{"compound": "NiC8H12S4", "space_group": "P-1", "method": "r2SCAN+rVV10", "nearest-neighbour bond length d(C–H) [Å]": 1.09, "minimum C–C interatomic distance [Å]": 1.39, "nearest-neighbour bond length d(C–S) [Å]": 1.70, "nearest-neighbour bond length d(Ni–S) [Å]": 2.11}
{"compound": "orthorhombic O₆Ta₂Zn", "system": "neutral vacancy on the O sublattice (VO)", "method": "r²SCAN", "change in total supercell magnetisation on introducing a vacancy [μB]": 0.00}
{"compound": "Al₂DyO₆Sm (001)", "space_group": "#31", "method": "r²SCAN", "specific surface energy [J/m^2]": 1.85}
{"compound": "Cl₈CsRb₂W", "space_group": "#2", "method": "HSE", "calculated electronic band gap [eV]": 1.34}
{"compound": "Co₃F₅O", "space_group": "#31", "method": "HSE", "magnitude of the largest Co magnetic moment within atomic spheres [μB]": 2.89, "magnitude of the largest O magnetic moment within atomic spheres [μB]": 0.34}
{"compound": "KSr(BH4)3", "space_group": "Pna21", "method": "r²SCAN", "average QTAIM charge of K [e]": 0.89, "average QTAIM charge of Sr [e]": 1.63, "average QTAIM charge of B [e]": 1.79, "average QTAIM charge of H [e]": -0.66}
{"compound": "Cl₆CsLi₂U", "space_group": "#15", "method": "r2SCAN+U", "ΔHf [eV atom⁻¹]": -2.14}
{"compound": "Li4ScUO6", "space_group": "C2", "method": "r2SCAN+U", "uranium site moment [μB]": 0.88}